Computed values

- a-SiN (atomic ratio Si:N = 42.9:57.1), C_N defect, mean over sites: HSE (remark: this method missed its lab check in oxides; a learned potential made the glass) vertical level above valence band (charge 0 to -1) 2.74 eV, vertical level below conduction band (charge 0 to -1) 1.47 eV, vertical level above valence band (charge -1 to 0) 0.82 eV, vertical level below conduction band (charge -1 to 0) 3.41 eV
- a-O-Si (33.3 at.% Si, balance O), Auᵢ defect, mean over sites: HSE (remark: this method missed its lab check; a learned potential made the glass; HSE06 spreads holes too much in silica) vertical level above valence band (charge 0 to -1) 6.32 eV, vertical level below conduction band (charge 0 to -1) 1.17 eV, vertical level above valence band (charge -1 to 0) 3.21 eV, vertical level below conduction band (charge -1 to 0) 4.29 eV
- a-O-Hf-Si (16.7 at.% Hf and 16.7 at.% Si, balance O), Niᵢ defect, mean over sites: HSE (remark: this method missed its lab check; a learned potential made the glass; only 1 of 6 sites gave a value) vertical level above valence band (charge +2 to +3) -0.74 eV, vertical level below conduction band (charge +2 to +3) 6.62 eV